Within r²SCAN, a random substitutional alloy of Ta0.25Nb0.75 (Im-3m, no. 229) is found to have a mixing energy of -2.1 meV/atom, an interaction parameter of -0.011 eV per shared site, a density of 10.58 g/cm³ and a volume above Vegard's law of 0.1 %.

Within r²SCAN, a random substitutional alloy of Cu2CdSiSe3.583S0.417 (Pmn21, no. 31) is found to have a mixing energy of 2.5 meV/atom, an interaction parameter of 0.053 eV per shared site, a density of 5.31 g/cm³ and a volume above Vegard's law of 0.0 %.

Within r²SCAN, a random substitutional alloy of MnIr0.5Pd0.5 (P4/mmm, no. 123) is found to have a mixing energy of 46.4 meV/atom, an interaction parameter of 0.372 eV per shared site, a net spin moment of 0.00 μB/atom, a density of 11.96 g/cm³ and a volume above Vegard's law of 0.5 %.

Within r2SCAN+rVV10, a random substitutional alloy of Pt0.952Mo0.048S2 (P-3m1, no. 164) is found to have a mixing energy of 16.5 meV/atom, an interaction parameter of 1.089 eV per shared site, a net spin moment of 0.03 μB/atom, a density of 7.48 g/cm³ and a volume above Vegard's law of 1.0 %.